Calculated properties

With HSE06 hybrid DFT, we obtain for AgIn₃As₂Te₂ [P-4m2] a net moment of 0.00 μB per atom.
Calculations on Ir₄Si₅ [P2₁/m] with r2SCAN meta-GGA yield a net moment of 0.00 μB per atom.
Calculations on Ti2V5W5Cd6 [Amm2] with r2SCAN meta-GGA yield a net moment of 0.00 μB per atom.
Calculations on BaMg4Ag2Au [R-3m] with r2SCAN meta-GGA yield a net moment of 0.05 μB per atom.
With r²SCAN+rVV10, we obtain for La₂SnO₅ [P-3m1] a net moment of 0.00 μB per atom.
Calculations on Co₂Al₃ [I4/mmm] (at 1.5 GPa) with DFT (PBEsol) yield a net moment of 0.20 μB per atom.
Calculations on Sr₅Co₂N₄ [P4/ncc] with r2SCAN meta-GGA yield a net moment of 0.00 μB per atom.
Calculations on α-O [C2/m] (at 1.5 GPa) with HSE06+D3 yield a net moment of 1.00 μB per atom.